First-principles data

Task: estimate the HSE06 result for the (10-11) surface of rhombohedral MgCoO<sub>3</sub> (space group R-3) (8.1 Å film).
Answer: surface ionization energy 6.4 eV

Q: What does r2SCAN give for the (112) surface of CsSbClF3 (space group I-42m) (ending in SbF2 over 2 F, from the bulk band edges)?
A: The surface electron affinity χ is 2.2 eV.

Task: estimate the r²SCAN and r²SCAN+rVV10 result for anticotunnite dicesium sulfide.
Answer: highest polar longitudinal optical phonon frequency 214 cm^-1

Task: estimate the r2SCAN result for orthorhombic LaRh<sub>2</sub>P (space group Cmmm) (remark: metallic, and in good metals electrons carry most of the heat).
Answer: B/G ratio 2.39, speed of longitudinal sound waves 5.20 km/s, shear-wave speed c<sub>s</sub> 2.69 km/s, Debye-averaged speed of sound 3.02 km/s, Debye temperature 340 K and minimum lattice contribution to the thermal conductivity 0.85 W/m-K

Q: What does r²SCAN+rVV10 give for AgMn2Te4 (space group Fd-3m)?
A: The bulk modulus B<sub>0</sub> is 53 GPa.

Q: What does r2SCAN give for monoclinic Y<sub>2</sub>TeO<sub>6</sub> (space group P2<sub>1</sub>/c) (at 300 K)?
A: The κ<sub>ph</sub> ∥ a is 5.1 W/m-K, the lattice thermal conductivity κ<sub>l</sub> in the b direction is 4.8 W/m-K and the lattice thermal conductivity along [001] is 2.6 W/m-K.

Q: What does r2SCAN give for Ti2MnIr2AuAl2 (space group P-4m2)?
A: The net magnetic moment μ is 0.0 μB/atom.

Q: What does PBE give for rhombohedral arsenous iodide (AsI<sub>3</sub>) (space group R-3) (remark: it relaxed far from the starting structure)?
A: The heat of formation is -0.2 eV/atom.
In the lab, it shows a formation enthalpy of -57 kJ/mol (298 K).

Q: What does r2SCAN give for tetragonal Fr<sub>2</sub>AgF<sub>8</sub> (space group I4/mmm)?
A: The hull distance is 0.0 meV per atom, the crystallographic density D<sub>x</sub> is 5.51 g/cm^3 and the formation energy per atom including spin-orbit coupling is -1.649 eV/atom.

Task: estimate the r2SCAN result for BaCuCrF6 (space group C2).
Answer: average volume per atom 16 Å3/atom

Task: estimate the vdW-DF3-opt1 result for tetragonal Zr<sub>2</sub>PbAsTe<sub>2</sub> (space group P-4m2).
Answer: average volume per atom 24 Å3/atom

Task: estimate the r2SCAN result for cubic MnPdZnGa (space group F-43m).
Answer: average volume of manganese atoms by Bader partitioning 12.2 Å³, average volume of palladium atoms by Bader partitioning 18.1 Å³, average volume of zinc atoms by Bader partitioning 12.7 Å³ and average volume of gallium atoms by Bader partitioning 14.3 Å³

Task: estimate the r2SCAN result for CuAu6Sn (space group P4/mmm).
Answer: reflectivity at 450 nm 56 %, reflectivity at 550 nm 65 %, reflectivity at 633 nm 67 % and reflectivity at 650 nm 68 %

Task: estimate the r²SCAN+rVV10 result for tetragonal LaIn<sub>2</sub>Sb (space group P4/mmm).
Answer: elastic stiffness C11 82.6 GPa, elastic stiffness C12 51.3 GPa, elastic stiffness C13 43.0 GPa, elastic stiffness C33 75.7 GPa, elastic stiffness C44 32.1 GPa and elastic stiffness C66 29.4 GPa

Task: estimate the r²SCAN+rVV10 result for monoclinic C<sub>12</sub>H<sub>13</sub>N<sub>3</sub>O<sub>6</sub> (space group P2<sub>1</sub>).
Answer: hole mass along the a-axis 4.3 m₀ and b-axis hole mass m<sub>h</sub>,b 12 m₀

Q: What does HSE06+SOC give for electrons in the conduction band of olivine magnesium orthogermanate?
A: The Seebeck coefficient at 900 K and a carrier concentration of 1e+18 cm⁻³ is -518 uV/K, the Seebeck coefficient at 900 K and a carrier concentration of 1e+19 cm⁻³ is -322 uV/K and the Seebeck coefficient at 900 K and a carrier concentration of 1e+20 cm⁻³ is -145 uV/K.

Q: What does r²SCAN shifted to the HSE06 gap+SOC give for CsPbSbBr6 (space group P312)?
A: The index of refraction at 589 nm for light polarized perpendicular to the c-axis is 2.18 and the c-axis refractive index at 589 nm is 2.15.

Q: What does r2SCAN give for monoclinic Hf<sub>2</sub>Ti<sub>3</sub>TaN<sub>6</sub> (space group C2/m)?
A: The ε<sub>2</sub> at 0.5 eV excluding the intraband (Drude) term is 90, the ε<sub>2</sub> at 0.75 eV excluding the intraband (Drude) term is 32, the ε<sub>2</sub> at 1 eV excluding the intraband (Drude) term is 16, the ε<sub>2</sub> at 1.25 eV excluding the intraband (Drude) term is 8.9, the ε<sub>2</sub> at 1.5 eV excluding the intraband (Drude) term is 5.7 and the ε<sub>2</sub> at 2 eV excluding the intraband (Drude) term is 3.2.

Q: What does LDA give for tetragonal carbon diselenide (CSe<sub>2</sub>) (space group P4<sub>2</sub>/mnm)?
A: The computed electronic band gap is 2.3 eV.

Task: estimate the r2SCAN result for orthorhombic CsRb<sub>2</sub>CaF<sub>5</sub> (space group Immm).
Answer: average volume of cesium atoms by Bader partitioning 36.6 Å³, average volume of rubidium atoms by Bader partitioning 26.1 Å³, average volume of calcium atoms by Bader partitioning 11.2 Å³ and average volume of fluorine atoms by Bader partitioning 17.3 Å³

Task: estimate the r2SCAN result for RhPd4Cu5 (space group P4/mmm).
Answer: ε<sub>1</sub> at 633 nm -8.2 and imaginary part of the relative permittivity at 633 nm 21

Q: What does r2SCAN give for orthorhombic Ni<sub>2</sub>PdAs (space group Cmcm)?
A: The heat of formation is -0.2 eV/atom.

Task: estimate the LDA result for Pb3BiV3O12 (space group Cc).
Answer: heat of formation -2.2 eV/atom

Q: What does r2SCAN give for the (010) surface of Cu2HgSiTeS3 (space group Cm) (ending in CuS over HgSiTeS)?
A: The surface energy γ is 0.4 J m⁻².